Formula	Symmetry	Case	expt.	Theory	Remark	Result
monoclinic IrSbS₄	No. 12	-	-	hybrid DFT (HSE06)	-	clamped-ion dielectric permittivity ε(∞) 9.11; refr. index 3.02; birefringence Δn 1.005; electronic zero-frequency reflectivity R(0) 0.252; αel 21.8 Å³ per formula unit
rhombohedral Ge₅Si₂	No. 160	external pressure of 1.5 GPa	-	LAK	-	electron effective mass 0.27 m_e
hexagonal Ba₄Zn₃Ge₅	No. 187	-	-	DFT (r2SCAN)	-	interband ε2 averaged over 800–2500 nm 13
tetragonal TiCoRh₄Zn₂	No. 123	-	-	DFT (r2SCAN)	-	EFG Vzz (Ti) -0.13 ×10²¹ V/m²; (Vxx − Vyy)/Vzz at the Ti site 0.00; Ti quadrupolar coupling constant CQ (absolute value) 0.756 MHz; highest Ti NQR frequency 0.162 MHz; EFG Vzz (Co) 3.18 ×10²¹ V/m²; (Vxx − Vyy)/Vzz at the Co site 0.00
tetragonal SrZrPd₂	No. 123	-	-	DFT (PBEsol)	-	C33 134.3 GPa; C44 24.42 GPa; ν_VRH 0.321; polycrystalline longitudinal sound velocity 4.046 km/s; vt (polycrystal) 2.079 km/s; θD^el 249.5 K
Re3N	P-6m2	-	-	DFT (r2SCAN)	-	single-crystal elastic constant C11 694 GPa; single-crystal elastic constant C12 222 GPa; single-crystal elastic constant C13 284 GPa; single-crystal elastic constant C33 803 GPa; single-crystal elastic constant C44 204 GPa
HfMoGa6	P4/mmm	Ti substituting for Hf, 1 in 4	-	r²SCAN+D3(BJ)	-	near-Fermi-level density of states (DOS, window half-width ≈ 0.4 eV) 0.362 states/eV per atom
rhombohedral Nb₄W₃	No. 166	-	-	DFT (r2SCAN)	metallic, and in good metals electrons carry most of the heat	B/G 4.03; longitudinal sound velocity vL 4.90 km/s; transverse acoustic velocity 2.11 km/s; Debye velocity 2.39 km/s; ΘD 277 K; amorphous limit of the lattice thermal conductivity 0.77 W/(m K)
orthorhombic Cd₂OSe	No. 62	-	-	DFT (r2SCAN)	-	CIELAB lightness L* 55; a* (CIELAB colour) 0.00; b* value -2; chroma C* 2
cubic LiNbRhIn	No. 216	in the unit cell of LiNbRhAl	-	DFT (r2SCAN)	-	calculated min. direct gap 1.200 eV
Rb3TlMn2Br9	P-3m1	-	-	r²SCAN+U+rVV10	-	average Rb Bader charge 0.89 e; average Tl Bader charge 0.87 e; average Mn Bader charge 1.36 e; average Br Bader charge -0.69 e
tetragonal ScFe₄Al₈	No. 139	-	-	DFT (r2SCAN)	-	relative change in cell parameter a (%) for a relative volume change of 1% 0.32; percentage change in lattice constant c for a volume change of 1% 0.35
VSn4S3Se7	P3m1	Bi substituting for Sn (site 2 of 4), 1 in 12	-	HISS	-	maximum spin magnetic moment on a single atom 2.036 Bohr magnetons
monoclinic MnAl₄(010) surface	No. 8	Mn-terminated, with Al beneath	-	DFT (r2SCAN)	-	work function Φ 4.32 eV
CrB-type ScSi	Cmcm	-	-	DFT (r2SCAN)	-	interband ε2 averaged over 800–2500 nm 19
rhombohedral Sc₄Ni₂CuAg	No. 166	-	-	DFT (r2SCAN)	-	CIELAB lightness L* 69; a* (CIELAB colour) -5; b* value 3; chroma C* 6
orthorhombic Cu(NH₃)₂Cl₂	No. 63	-	-	r²SCAN+rVV10	-	VB1–VB2 splitting in the spin channel of the VBM 0.00 eV
monoclinic ZnGeAsP(010) surface	No. 9	ZnGeAsP-terminated, with ZnGeAsP beneath, from the bulk band edges	-	hybrid DFT (HSE06)	-	surface ionization potential (IP) 5.40 eV
tetragonal LaAuGa₆	No. 123	biaxially strained by +2% in the (100) plane	-	PET-OMat-S (machine-learned potential)	-	softest optical mode frequency at q = 0 (negative if unstable) 46.95 cm^-1
trigonal SbTe	No. 164	-	-	r²SCAN+rVV10	-	N(EF) including spin-orbit coupling 0.04 per eV per atom
delafossite CuCrO₂(112̄0) with an α-Al(110) overlayer, fit 3	-	-	-	r²SCAN+rVV10 with HSE06 band edges	this method failed a lab check: a barrier's change between two metals on one substrate	electron barrier height 1.35 eV; hole barrier height 1.91 eV
trigonal ordered Mg₀.₅Cd₀.₅Se₀.₅S₀.₅	No. 156	-	-	r²SCAN+rVV10	-	atomic volume 25.5 Å³ per atom
amorphous SrTiO3	-	interstitial Cu, mean over sites	-	hybrid DFT (HSE06)	this method failed its lab check; a learned potential made the glass	defect U_eff, charge state +2 1.44 eV
monoclinic Ni₅IrGa₆	No. 12	-	-	DFT (r2SCAN)	-	N(EF) including spin-orbit coupling 0.49 per eV per atom
rhombohedral Ba₈RhAu₄	No. 166	-	-	DFT (r2SCAN)	-	net spin magnetisation including spin-orbit coupling 0.67 μB per formula unit
tetragonal Ca₃In₂Al	No. 123	-	-	SCAN	doubtful: it includes the strain energy of another functional's geometry	enthalpy of formation -0.49 eV/atom
orthorhombic LaRh(010)/cubic CdS(110)	-	-	-	r²SCAN+rVV10	-	smallest cross-interface atomic separation 2.76 Å; interfacial dipole shift -2.22 eV
tetragonal MgCrRu₂	No. 123	-	-	DFT (r2SCAN)	-	atomic volume 13.8 Å³ per atom
triclinic C₁₉H₁₄ClCuN₃O	No. 2	-	-	r²SCAN+rVV10	-	energy above the convex hull 256 meV per atom; crystal binding energy relative to isolated atoms 5.20 eV/atom; mass per unit volume 1.63 g cm⁻³
tetragonal SrBi₂Ta₂O₉	No. 139	-	SrBi2Ta2O9 (Cmc21): electronic permittivity = 5.3	DFT (r2SCAN)	-	average high-frequency dielectric constant ε∞ 5.46
Te₂As₂Se	-	neutral V_{As} in a sheet, cell size N_atoms = 60	-	WC	doubtful: the cells may differ in a second way, such as a distortion that only some of them made, so their differences needn't come from the stated change	work function Φ 4.90 eV
orthorhombic PtF₄(100)/rhombohedral Sb₂Te₃(0001)	-	-	-	r²SCAN+rVV10 with HSE06 band edges	-	valence band offset of PtF₄ with respect to Sb₂Te₃ -2.23 eV; conduction band offset of PtF₄ with respect to Sb₂Te₃ 0.862 eV